First-principles data

(Bi₀.₆₂₅As₀.₃₇₅)₂S₃ (space group Pnma), statistically disordered mixed crystal by r²SCAN+rVV10 => mixing energy 3.2 meV/atom, interaction parameter 0.034 eV per shared site, density 5.61 g/cm³, volume above Vegard's law 2.4 %